Computed values

When BaAu2Ga5 [Immm, no. 71] is calculated with r²SCAN, the formation energy is -0.40 eV atom⁻¹.

We ran AM05 on LaYPtRh [Amm2, no. 38] and found that its formation energy is -0.89 eV atom⁻¹.

When Rb3U2Ge2O11 [P21/c, no. 14] is calculated with r²SCAN+U, the formation energy is -2.64 eV atom⁻¹.

We ran r²SCAN+U on Ruddlesden-Popper Sr3Cr2O7 [I4/mmm] and found that its formation energy is -2.73 eV atom⁻¹.

When KLaTa2O6 [Fm-3m, no. 225] is calculated with SCAN, the formation energy is -3.05 eV atom⁻¹.

When YbAuIn [P-62m, no. 189] is calculated with r²SCAN, the formation energy is -0.80 eV atom⁻¹.

We ran r²SCAN on Zr3Ru2Si4 [C2/m] and found that its formation energy is -0.88 eV atom⁻¹.

We ran PET-MAD-S 1.6 (machine-learned potential) on LiCaZrAu [F-43m, no. 216] and found that its formation energy is -0.22 eV atom⁻¹.

When Y2Pt2In [P4/mbm, no. 127] is calculated with r²SCAN, the formation energy is -1.19 eV atom⁻¹.

When W3TaGeSi7 [P4mm, no. 99] is calculated with HSE (remark: doubtful: it includes the strain energy of another functional's geometry), the formation energy is -0.34 eV atom⁻¹.

We ran r²SCAN+rVV10 on HgCdPCl2 [C2/m, no. 12] and found that its formation energy is -0.84 eV atom⁻¹.

When In2VTe4 [P-3m1] is calculated with r²SCAN+rVV10, the formation energy is -0.49 eV atom⁻¹.

We ran r²SCAN on ordered Sr0.25Ca0.75Sn3 [P4/mmm, no. 123] and found that its formation energy is -0.36 eV atom⁻¹.

When baddeleyite-type niobium oxynitride is calculated with HSE, the formation energy is -1.84 eV atom⁻¹.

We ran PET-OMAD-S (machine-learned potential) on KAlSi [P63/mmc, no. 194] and found that its formation energy is -0.01 eV atom⁻¹.

We ran r²SCAN on Ba3Ti3O6(BO3)2 [P31m] and found that its formation energy is -3.22 eV atom⁻¹.